Calculated properties

According to r²SCAN+U, NiRhTeO6 in P42nm has an unsigned on-site spin magnetic moment (Ni, w/ SOC) of 1.71 μ_B, an unsigned on-site spin magnetic moment (Rh, w/ SOC) of 0.51 μ_B and a net spin moment μ_S from a spin-orbit calculation of 2.99 μB per formula unit. At the r2SCAN level, tetragonal K4IrO5 (potassium iridium oxide) in I4, No. 79 shows an unsigned on-site spin magnetic moment (Ir, w/ SOC) of 0.97 μ_B and an unsigned on-site spin magnetic moment (O, w/ SOC) of 0.23 μ_B. According to r2SCAN, tetragonal Ba2SrCu2HgO6 in P4/mmm, No. 123 has an unsigned on-site spin magnetic moment (Cu, w/ SOC) of 0.47 μ_B. According to r2SCAN, Ra2CaCu2HgO6 in P4/mmm has an unsigned on-site spin magnetic moment (Cu, w/ SOC) of 0.47 μ_B. According to r²SCAN+rVV10, monoclinic Fe2TaTe3 (iron tantalum telluride) in P21/m, No. 11 has an unsigned on-site spin magnetic moment (Ta, w/ SOC) of 0.39 μ_B and a net spin moment μ_S from a spin-orbit calculation of 4.75 μB per formula unit. At the r2SCAN level, monoclinic Co2Ni8Ir intermetallic in C2/m, No. 12 shows an unsigned on-site spin magnetic moment (Co, w/ SOC) of 2.05 μ_B, an unsigned on-site spin magnetic moment (Ni, w/ SOC) of 0.80 μ_B, an unsigned on-site spin magnetic moment (Ir, w/ SOC) of 0.69 μ_B and a net spin moment μ_S from a spin-orbit calculation of 10.42 μB per formula unit. At the r2SCAN level, CsEuTe3O8 in P-1 shows an unsigned on-site spin magnetic moment (Eu, w/ SOC) of 5.94 μ_B and a net spin moment μ_S from a spin-orbit calculation of 5.98 μB per formula unit. According to r2SCAN, orthorhombic SrCuCmS3 in Cmcm, No. 63 has a magnitude of the Cm spin magnetic moment with spin-orbit coupling of 6.49 μ_B. At the r2SCAN level, ZrRhIrSn in F-43m shows an unsigned on-site spin magnetic moment (Rh, w/ SOC) of 0.48 μ_B. According to r2SCAN, hexagonal Sc6Sn2Si (scandium tin silicide) in P-62m, No. 189 has an unsigned on-site spin magnetic moment (Sc, w/ SOC) of 0.53 μ_B and a net spin moment μ_S from a spin-orbit calculation of 5.80 μB per formula unit. At the r²SCAN+U+rVV10 level, monoclinic Cu2PtF6 (copper platinum fluoride) in C2/c, No. 15 shows an unsigned on-site spin magnetic moment (Cu, w/ SOC) of 0.69 μ_B and a net spin moment μ_S from a spin-orbit calculation of 1.82 μB per formula unit. According to r²SCAN+rVV10, tetragonal Pb4PuTe5 (lead plutonium telluride) in I4/mmm, No. 139 has an unsigned on-site spin magnetic moment (Pu, w/ SOC) of 5.19 μ_B and a net spin moment μ_S from a spin-orbit calculation of 5.56 μB per formula unit. At the r²SCAN+U level, monoclinic KUO(PO4) in C2/c, No. 15 shows an unsigned on-site spin magnetic moment (U, w/ SOC) of 1.55 μ_B. According to r²SCAN+U+rVV10, rhombohedral Tl2CdMnCl6 (thallium cadmium manganese chloride) in R-3, No. 148 has an unsigned on-site spin magnetic moment (Mn, w/ SOC) of 4.46 μ_B. At the r2SCAN level, orthorhombic V2NiPt6 intermetallic in Fmmm, No. 69 shows an unsigned on-site spin magnetic moment (V, w/ SOC) of 1.06 μ_B, an unsigned on-site spin magnetic moment (Ni, w/ SOC) of 0.25 μ_B and a net spin moment μ_S from a spin-orbit calculation of 2.61 μB per formula unit. At the r²SCAN+U+rVV10 level, triclinic TlMnBr4 (thallium manganese bromide) in P-1, No. 2 shows an unsigned on-site spin magnetic moment (Mn, w/ SOC) of 4.01 μ_B. According to r²SCAN+rVV10, MnSbTe4 in C2/m has an unsigned on-site spin magnetic moment (Mn, w/ SOC) of 3.74 μ_B, an unsigned on-site spin magnetic moment (Te, w/ SOC) of 0.13 μ_B and a net spin moment μ_S from a spin-orbit calculation of 3.04 μB per formula unit. According to r2SCAN, Ba2RhIr3O12 in C2 has an unsigned on-site spin magnetic moment (Rh, w/ SOC) of 0.08 μ_B and a net spin moment μ_S from a spin-orbit calculation of 0.07 μB per formula unit. According to r2SCAN, monoclinic Na2Pd2NpS4 (sodium palladium neptunium sulfide) in C2/m, No. 12 has an unsigned on-site spin magnetic moment (Np, w/ SOC) of 2.59 μ_B. According to r²SCAN+U+rVV10, tetragonal Fr3MnCl5 (francium manganese chloride) in I4/mcm, No. 140 has an unsigned on-site spin magnetic moment (Mn, w/ SOC) of 4.30 μ_B and a net spin moment μ_S from a spin-orbit calculation of 5.00 μB per formula unit. According to r2SCAN, Ti2CrIr2CuAl2 in P-4m2 has an unsigned on-site spin magnetic moment (Cr, w/ SOC) of 2.54 μ_B. At the r2SCAN level, hexagonal Ti3Co2Sn3 intermetallic in P-62m, No. 189 shows an unsigned on-site spin magnetic moment (Co, w/ SOC) of 1.36 μ_B. At the r²SCAN+U+rVV10 level, tetragonal MnAu2I4 (manganese gold iodide) in I-42m, No. 121 shows an unsigned on-site spin magnetic moment (Mn, w/ SOC) of 4.51 μ_B. According to r²SCAN+rVV10, rhombohedral RbPaS2 (rubidium protactinium sulfide) in R-3m, No. 166 has an unsigned on-site spin magnetic moment (Pa, w/ SOC) of 1.15 μ_B. At the r²SCAN+U+rVV10 level, rhombohedral Li2PbMnI6 (lithium lead manganese iodide) in R3, No. 146 shows an unsigned on-site spin magnetic moment (Mn, w/ SOC) of 4.62 μ_B. At the r2SCAN level, monoclinic FePt intermetallic in Cm, No. 8 shows an unsigned on-site spin magnetic moment (Fe, w/ SOC) of 3.25 μ_B, an unsigned on-site spin magnetic moment (Pt, w/ SOC) of 0.40 μ_B and a net spin moment μ_S from a spin-orbit calculation of 3.52 μB per formula unit. According to r2SCAN, trigonal Li2Ac3OsO9 (lithium actinium osmium oxide) in P-3m1, No. 164 has an unsigned on-site spin magnetic moment (Os, w/ SOC) of 0.46 μ_B and a net spin moment μ_S from a spin-orbit calculation of 0.95 μB per formula unit. At the r²SCAN+rVV10 level, monoclinic Cs2BaPaSe4 (cesium barium protactinium selenide) in P2/m, No. 10 shows an unsigned on-site spin magnetic moment (Pa, w/ SOC) of 0.90 μ_B. At the r2SCAN level, monoclinic MgCm2IrO6 in P21/c, No. 14 shows a magnitude of the Cm spin magnetic moment with spin-orbit coupling of 6.17 μ_B, an unsigned on-site spin magnetic moment (Ir, w/ SOC) of 0.33 μ_B and a net spin moment μ_S from a spin-orbit calculation of 12.81 μB per formula unit. According to r²SCAN+U, trigonal BaFeTeO6 in P312, No. 149 has an unsigned on-site spin magnetic moment (Fe, w/ SOC) of 3.41 μ_B and a net spin moment μ_S from a spin-orbit calculation of 4.00 μB per formula unit. According to r²SCAN+rVV10, CsHgIn2Br8 in R-3 has an unsigned on-site spin magnetic moment (Hg, w/ SOC) of 0.37 μ_B. At the r2SCAN level, Sr2LuReO6 in P21/c shows an unsigned on-site spin magnetic moment (Re, w/ SOC) of 0.84 μ_B.